Calculated properties

With r²SCAN, we obtain for rhombohedral RbSb(SO4)2 [R32] a ΔHf of -1.56 eV per atom.
Calculations on a pair of Au_Ta and Ta_Au antisite defects in rhombohedral Ta14AuS2 [R-3] (charge: 0) with r²SCAN yield an antisite pair formation energy (nearby sites) of 0.23 eV.
With r²SCAN with HSE06 band edges, we obtain for Ag on the Hg site (AgHg) in tetragonal Ag2HgGeS4 [I-42m] (in the growth limit that most favours this defect) a charge-state +1 formation energy (EF at the VB maximum) of 0.90 eV, a charge-state 0 formation energy (EF at the VB maximum) of 0.80 eV and a charge-state -1 formation energy (EF at the VB maximum) of 0.84 eV.
Calculations on electron self-trapping in cubic Bi2Pt2O7 [Fd-3m] with r²SCAN yield an energy gain of the trapped state over the delocalized state of 0.11 eV, a level position below the CBM of 0.53 eV and a lattice distortion energy of 0.42 eV.
With r²SCAN, we obtain for hexagonal La2CuZnSi2 [P-6m2] a colour parameter L* of 73, a CIELAB a* of 4, a CIELAB b* of 5 and a C* of 6.
With r²SCAN+rVV10 shifted to the HSE06 gap, we obtain for PrBr2 [R3m] a refractive index in the long-wavelength limit of 2.40, a high-frequency dielectric constant of 5.77, a refractive index at 589 nm of 2.66, a long-wavelength Δn of 0.484, a birefringence at 589 nm of 0.762 and a direct optical absorption onset E_onset at 1 μm⁻¹ of 1.55 eV.
With PBEsol, we obtain for TlLa4Se3 [I4/mmm] a rigidity modulus of 34 GPa and an elastic modulus of 87 GPa.
Calculations on tetragonal LaMg2H7 [P41212] with r²SCAN yield a bulk modulus of 67 GPa.
With PBEsol, we obtain for tetragonal BaCdCuAs2 [I-4m2] a volume of 22.4 Å³ per atom.
Calculations on monoclinic CaCuVTe3 [P21/m] (temperature: 300 K) with r²SCAN+rVV10 yield a median velocity of phonons carrying heat along the best-conducting direction of 1.3 km s⁻¹ and a median relaxation time of heat-carrying phonons along the highest-κ direction of 4.4 ps.
With PBEsol, we obtain for a Sb-on-Nb substitution (SbNb) (8-fold site) in hexagonal Nb5Si3 [P63/mcm] (site fraction 1/20) a substitutional energy of 3.31 eV.
With PBEsol+D3(BJ), we obtain for Ge2TeSSe2 [P21] (remark: doubtful: it includes the strain energy of another functional's geometry) a mixing enthalpy with respect to P21/c GeSSe and P21/c GeTeSe of 12.74 meV/atom.
Calculations on rhombohedral ZnScGaO4 [R3m] with r²SCAN yield an elastic constant C11 of 286 GPa, an elastic constant C12 of 147 GPa, an elastic constant C13 of 130 GPa, an elastic constant C33 of 283 GPa, an elastic constant C44 of 65.1 GPa and an elastic constant C14 of -7.8 GPa.
When Rh2O3 (R-3c) is measured, the optical gap is 1.22 eV (corundum, 298 K, indirect, reflectance). With HSE06, we obtain for rhombohedral Rh2O3 [R-3c] a calculated band gap of 2.53 eV.
With r²SCAN+rVV10, we obtain for rhombohedral Na2AuInI6 [R3] a principal component of the electric field gradient at the indium site of 1.40 ×10²¹ V/m², a quadrupole asymmetry parameter for indium of 0.00, a modulus of the indium nuclear quadrupole coupling e²Qq/h of 26.2 MHz and a highest NQR transition frequency for In of 4.36 MHz.
Calculations on Na2Tl2Se3 [C2/m] with r²SCAN yield an electronic band gap at the r2SCAN level without SOC of 0.55 eV.